DFT results

We ran r2SCAN meta-GGA on BaCr2H6 in Cmmm and found that its unit-cell volume is 211.5 Å³ and its number of formula units Z is 2.